When ZnCS3 (space group R-3c) is calculated with MACE-MPA-0 (machine-learned potential), the volume is 17.7 Å^3/atom.